Formula, Symmetry, System, Functional, Remark, Result
Mg2N3V, Cmc21, "Al atom occupying a Mg lattice site (Al_Mg), Δμ at the growth limit of lowest defect ΔH_f", r2SCAN with HSE06 band edges, -, formation energy with Fermi level at valence band top (charge +1) -1.61 eV; formation energy with Fermi level at valence band top (charge 0) 0.87 eV
BaF7GaZn, P21/c, "O atom occupying a F lattice site (OF), Wyckoff position 4e (0.02, 0.52, 0.73), at the chemical potential limit most favorable to the defect", r2SCAN with HSE06 band edges, -, formation energy with Fermi level at valence band top (charge +1) 0.63 eV; formation energy with Fermi level at valence band top (charge 0) 1.98 eV; formation energy with Fermi level at valence band top (charge -1) 5.12 eV
Cd3S2Se, Fdd2, "Se-on-S antisite (SeS), 8a site, fractional coordinates 0, 0, 0.13, growth limit where the defect forms most readily", r2SCAN+rVV10 with HSE06 band edges, -, formation energy with Fermi level at valence band top (charge +2) 0.91 eV; formation energy with Fermi level at valence band top (charge 0) 0.03 eV
O12Sc6W, R-3, "Mn atom occupying a Sc lattice site (MnSc), Δμ at the growth limit of lowest defect ΔH_f", r2SCAN with HSE06 band edges, further charges may be stable, formation energy with Fermi level at valence band top (charge +2) -2.56 eV; formation energy with Fermi level at valence band top (charge +1) -1.88 eV; formation energy with Fermi level at valence band top (charge -1) 3.40 eV
ordered Cd0.25Zn0.75Se, Amm2, "Zn-on-Cd antisite (ZnCd), Δμ at the growth limit of lowest defect ΔH_f", r2SCAN+rVV10 with HSE06 band edges, "Its formation energy is below zero at every Fermi level, so either the crystal takes up this defect in bulk, or a competing phase that would limit it isn't listed", formation energy with Fermi level at valence band top (charge 0) -0.19 eV
Cr2GaO8Rb, C2/m, "Ga self-interstitial (Ga_i), in equilibrium with the host's decomposition products", r2SCAN with HSE06 band edges, -, formation energy with Fermi level at valence band top (charge +1) 1.84 eV; formation energy with Fermi level at valence band top (charge 0) 4.48 eV
corundum (Al2O3), -, "Gd atom occupying an Al lattice site (GdAl), Δμ at the growth limit of lowest defect ΔH_f", r2SCAN with HSE06 band edges, -, formation energy with Fermi level at valence band top (charge -1) 11.66 eV; formation energy with Fermi level at valence band top (charge -2) 19.96 eV
Cu2CdGeSe3S, Cm, "Cd vacancy, in the growth that favours it most", r2SCAN with HSE06 band edges, -, formation energy with Fermi level at valence band top (charge 0) 1.91 eV; formation energy with Fermi level at valence band top (charge -1) 1.95 eV; formation energy with Fermi level at valence band top (charge -2) 2.12 eV
ErH2K3O10Si3, Pnma, "Er-on-K antisite (ErK), 4c site at fractional coordinates (0.13, 0.25, 0.08), growth optimized for forming this defect", r2SCAN with HSE06 band edges, further charges may be stable, formation energy with Fermi level at valence band top (charge +2) -3.47 eV; formation energy with Fermi level at valence band top (charge +1) 1.78 eV; formation energy with Fermi level at valence band top (charge 0) 7.96 eV
Ca3Al2N4, C2/c, "Tb on Ca's site, site 4e at 0 0.1 0.25, in the growth that favours it most", r2SCAN with HSE06 band edges, further charges may be stable, formation energy with Fermi level at valence band top (charge +1) -1.40 eV
Al2B2BaO7, R32, "K atom occupying a Ba lattice site (KBa), Δμ at the growth limit of lowest defect ΔH_f", r2SCAN with HSE06 band edges, further charges may be stable, formation energy with Fermi level at valence band top (charge 0) 1.73 eV; formation energy with Fermi level at valence band top (charge -1) 3.25 eV
Cu2MgSiSe3S, Cm, "Se on S's site, in the growth that favours it most", r2SCAN with HSE06 band edges, -, formation energy with Fermi level at valence band top (charge 0) -0.04 eV; formation energy with Fermi level at valence band top (charge -2) 5.27 eV
MgZn4S5, P3m1, "Zn on Mg's site, site 1a at 0 0 0.2, in the growth that favours it most", r2SCAN with HSE06 band edges, "Its formation energy is below zero at every Fermi level, so either the crystal takes up this defect in bulk, or a competing phase that would limit it isn't listed", formation energy with Fermi level at valence band top (charge 0) -0.11 eV
BeTe2Zn, Pmn21, "Al atom occupying a Be lattice site (AlBe), Δμ at the growth limit of lowest defect ΔH_f", r2SCAN+rVV10 with HSE06 band edges, -, formation energy with Fermi level at valence band top (charge +1) -0.59 eV; formation energy with Fermi level at valence band top (charge -1) 3.29 eV
AgLaSSe2Sr, Cmcm, "La-site vacancy (VLa), Δμ at the growth limit of lowest defect ΔH_f", r2SCAN+rVV10 with HSE06 band edges, further charges may be stable, formation energy with Fermi level at valence band top (charge +3) 2.39 eV; formation energy with Fermi level at valence band top (charge +2) 2.23 eV; formation energy with Fermi level at valence band top (charge +1) 1.98 eV; formation energy with Fermi level at valence band top (charge 0) 2.74 eV; formation energy with Fermi level at valence band top (charge -1) 3.90 eV; formation energy with Fermi level at valence band top (charge -2) 4.29 eV
AcO6TmW, P312, "H interstitial (H_i), Δμ at the growth limit of lowest defect ΔH_f", r2SCAN with HSE06 band edges, -, formation energy with Fermi level at valence band top (charge +1) -2.58 eV; formation energy with Fermi level at valence band top (charge 0) 1.00 eV; formation energy with Fermi level at valence band top (charge -1) 5.35 eV
O4PSb, P21/m, "O self-interstitial (O_i), Δμ at the growth limit of lowest defect ΔH_f", r2SCAN+rVV10 with HSE06 band edges, -, formation energy with Fermi level at valence band top (charge +1) 2.09 eV; formation energy with Fermi level at valence band top (charge 0) 2.69 eV; formation energy with Fermi level at valence band top (charge -1) 5.04 eV
huntite-type B4Ga3NdO12, -, "Nd-site vacancy (VNd), Δμ at the growth limit of lowest defect ΔH_f", r2SCAN with HSE06 band edges, further charges may be stable, formation energy with Fermi level at valence band top (charge +1) 4.17 eV; formation energy with Fermi level at valence band top (charge 0) 5.91 eV; formation energy with Fermi level at valence band top (charge -1) 7.96 eV; formation energy with Fermi level at valence band top (charge -2) 8.58 eV; formation energy with Fermi level at valence band top (charge -3) 10.73 eV
15R-CSi, R3m, "Si self-interstitial (Si_i), Δμ at the growth limit of lowest defect ΔH_f", r2SCAN with HSE06 band edges, further charges may be stable, formation energy with Fermi level at valence band top (charge +4) 2.53 eV; formation energy with Fermi level at valence band top (charge +3) 3.96 eV; formation energy with Fermi level at valence band top (charge +2) 4.92 eV; formation energy with Fermi level at valence band top (charge 0) 9.79 eV
Ag2HgI4, P-42m, "Na atom occupying a Hg lattice site (NaHg), in equilibrium with the host's decomposition products", r2SCAN+rVV10 with HSE06 band edges, further charges may be stable, formation energy with Fermi level at valence band top (charge 0) 1.62 eV; formation energy with Fermi level at valence band top (charge -1) 1.67 eV
FeSi-type RuSi, P213, "P on Si's site, in the growth that favours it most", r2SCAN with HSE06 band edges, further charges may be stable, formation energy with Fermi level at valence band top (charge +1) 0.13 eV
O8SnTe3, Ia-3, "Fe atom occupying a Sn lattice site (FeSn), Δμ at the growth limit of lowest defect ΔH_f", r2SCAN with HSE06 band edges, further charges may be stable, formation energy with Fermi level at valence band top (charge +1) -0.04 eV; formation energy with Fermi level at valence band top (charge 0) 1.32 eV; formation energy with Fermi level at valence band top (charge -1) 2.64 eV; formation energy with Fermi level at valence band top (charge -2) 6.37 eV; formation energy with Fermi level at valence band top (charge -3) 10.97 eV
B4O7Sn, Pmn21, "N atom occupying an O lattice site (NO), 4b (0.22 0.87 0.27), allowed μ_i giving the lowest defect E_form", r2SCAN with HSE06 band edges, further charges may be stable, formation energy with Fermi level at valence band top (charge 0) 1.80 eV; formation energy with Fermi level at valence band top (charge -1) 2.93 eV
Al2CaO6Si, Cc, "Si-site vacancy (VSi), Δμ at the growth limit of lowest defect ΔH_f", r2SCAN with HSE06 band edges, further charges may be stable, formation energy with Fermi level at valence band top (charge -4) 16.93 eV